First-principles data

Fe2RuIr9 in P4/mmm, No. 123 / r2SCAN / states at Fermi level with spin-orbit coupling: 0.81 per eV per atom / cohesive energy with spin-orbit coupling: 6.15 eV/atom
FeAl2Se3S in P1 / r2SCAN / Neel temperature: 5.4 K / mean field temperature: 9.6 K / Curie Weiss temperature: -11 K